According to LDA, Ca5Mg [P4/mmm] (remark: doubtful: it relaxed to a cell whose proportions differ from the given one's by over 8%) has a volume of the conventional unit cell (6 atoms) of 208.3 Å³. According to PBEsol, In2GaAl3As4Sb2 [Cm] has a unit cell volume (24 atoms) of 636.3 Å³. At the r2SCAN level, Au2IrBa5 [C2/c, monoclinic] shows a unit cell volume of 1265 Å³, a number of formula units Z of 4 and a volume per atom of 39.54 Å³. According to PBE, Ag5PS4Cl2 [Amm2, orthorhombic] has a volume of the unit cell (Z = 2) of 532.8 Å³.